Computed values

Calculations on C13H8I2O (#37) with r2SCAN+rVV10 yield an electrons per atom (filled shells, C 2p) of 2.8, a band centre from the valence band top (filled shells, C 2p) of -4.57 eV, an electrons per atom (filled shells, H 1s) of 0.7, a band centre from the valence band top (filled shells, H 1s) of -5.66 eV, an electrons per atom (filled shells, O 2p) of 4.6 and a band centre from the valence band top (filled shells, O 2p) of -3.06 eV. Calculations on K3Ag2NiF9 (#164) with r2SCAN+U yield a volume of 15.0 Å³/atom. Calculations on La3Au2Ga3 (#63) with r²SCAN yield a resistivity times mean free path along worst axis of 32.4 ×10⁻¹⁶ Ω m². With r²SCAN, we obtain for TmCd2SbO6 (R3) (remark: 4f levels left out) an energy above hull of 0.0 meV/atom, a density of 7.88 g/cm³ and a formation energy with spin-orbit coupling of -2.117 eV/atom.